DFT results

With DFT-PBEsol, we obtain for La$_2$FeO$_4$ [I4/mmm, No. 139] a unit cell volume of 181.7 Å³ and a number of atoms in the cell of 14.
With BEEF-vdW, we obtain for Ta$_5$WPt$_2$ [P$\bar{4}$m2, No. 115] a volume of the conventional unit cell of 138.5 Å³, a number of formula units Z of 1 and a volume per atom of 17.32 Å³.
Calculations on HfZrTiTe$_6$ [P3m1, No. 156] with vdW-DF3-opt2 yield a unit cell volume of 258.7 Å³ and a number of formula units Z of 1.
With SevenNet-l3i5 (machine-learned potential), we obtain for Ca$_2$La$_2$InSnGe$_4$ [P2/m, No. 10] a conventional cell volume of 256.6 Å³ and a number of formula units Z of 1.
Calculations on La$_2$GaGe$_3$ [Pmm2, No. 25] with DFT-r2SCAN yield a cell volume V (Z = 1) of 142.9 Å³ and a volume per atom of 23.82 Å³.
With DFT-HSE06, we obtain for La4BiAsPTe [P2/m] a volume of the conventional unit cell of 252.6 Å³ and a number of atoms in the cell of 8.
With DFT-r2SCAN, we obtain for Ga$_2$PSb [P3m1, No. 156] a cell volume V (4 atoms) of 97.56 Å³.
Calculations on MgRh$_6$Ge$_4$ [P$\bar{6}$m2, No. 187] with DFT-r2SCAN yield a unit-cell volume of 165.6 Å³ and a number of atoms in the cell of 11.